DFT results

compound, space group, case, method, result
USi3 (uranium trisilicide), #221, (001)-plane biaxial strain: +1.5%, LDA, mean density of states in a window of roughly ±0.2 eV centred on E_F 0.823 states/eV per atom; average electron speed at the Fermi level 4.075 10⁵ m/s
Ca3In2Sn4 intermetallic, #12, -, r²SCAN, ε_1 at 633 nm 9.4; imaginary dielectric function ε_2(633 nm) 24